Q: What does r2SCAN+U give for CoMnO4 (C2/c)?
A: The shortest Co–O distance is 1.85 Å and the shortest Mn–O distance is 1.90 Å.

Task: estimate the r2SCAN result for UCr2Al20 (Fd-3m).
Answer: shortest Cr–Al distance 2.54 Å, first-neighbor distance r(Al–Al) 2.68 Å and shortest U–Al distance 3.10 Å

Task: estimate the r2SCAN+U+rVV10 result for the mercury cobalt chloride HgCoCl4 (#112).
Answer: shortest Co–Cl distance 2.28 Å and shortest Hg–Cl distance 2.51 Å

Task: estimate the r2SCAN result for MgHf(SO4)3 (#161).
Answer: shortest S–O distance 1.44 Å, shortest Mg–O distance 2.04 Å and shortest Hf–O distance 2.05 Å

Q: What does r2SCAN give for Ca2MnCu3Ge4 (P-4m2)?
A: The shortest Cu–Ge distance is 2.41 Å, the shortest Mn–Ge distance is 2.50 Å and the shortest Ca–Cu distance is 3.14 Å.

Q: What does r2SCAN give for the strontium platinum germanide SrPtGe (#109)?
A: The shortest Pt–Ge distance is 2.45 Å and the shortest Sr–Pt distance is 3.19 Å.

Q: What does r2SCAN+U give for the strontium manganese fluoride Sr4MnF10 (#87)?
A: The shortest Mn–F distance is 2.33 Å and the shortest Sr–F distance is 2.47 Å.

Q: What does r2SCAN give for the sodium chromium plutonium sulfide Na2CrPuS4 (#10)?
A: The shortest Cr–S distance is 2.54 Å, the shortest Pu–S distance is 2.72 Å and the shortest Na–S distance is 2.79 Å.